Simulation summary

[PBEsol] Al4BaO8Pb [No. 6]: conventional cell volume (Z = 1) = 203.2 Å³, volume per atom = 14.52 Å³
[vdW-DF3-opt1] BCK [No. 194]: conventional cell volume = 68.17 Å³, number of formula units Z = 2, volume per atom = 11.36 Å³
[PBEsol] AsIn2Sb [No. 160]: conventional cell volume (hexagonal axes) = 752.9 Å³, number of atoms in the cell = 24
[PET-MAD-S 1.6+D3(BJ) (machine-learned potential)] BaCaS2 [No. 194]: conventional cell volume = 217.2 Å³, number of atoms in the cell = 8, volume per atom = 27.14 Å³